Calculated properties

Calculations on Sc2NBr2 [P-3m1] with r²SCAN+rVV10 yield a total magnetization of 0.00 μB per formula unit.
Calculations on Ba2YFe3O8 [P4/mmm] with r²SCAN+U yield a net magnetisation per formula unit of 0.00 μB.
Calculations on V2TcO7 [Pa-3] with HSE06 yield a net moment of 0.00 μB/formula unit.
Calculations on Li6BaCu3 [P6/mmm] with r2SCAN yield a net magnetic moment of 0.00 μB/formula unit.
With HSE06, we obtain for CsLaTh2O6 [P21/m] a total spin moment of 0.00 μB per formula unit.
With r2SCAN, we obtain for Ag2RuF6 [P42/mnm] a net magnetic moment of 2.00 μB per formula unit.
With r2SCAN, we obtain for NaCa2Hf5Al6C10 [P-3m1] a net magnetic moment of 0.00 μB/formula unit.
Calculations on Ti2CuAl3 [P63/mmc] with PBEsol yield a total spin moment per formula unit of 0.62 μB.
Calculations on K2MnSn2O6 [C2221] with PBE+U (remark: another spin order may be lower) yield a magnetic moment per formula unit of 5.00 μB.
Calculations on Cu3Co9O16 [C222] with r²SCAN+U yield a total magnetization of 0.00 μB per formula unit.
Calculations on GeAsSe [Pnna] with r²SCAN+rVV10 yield a magnetic moment per formula unit of 0.00 μB.
With r2SCAN, we obtain for Ni5Ga2SiB2 [P4/mbm] a magnetic moment per formula unit of 0.00 μB.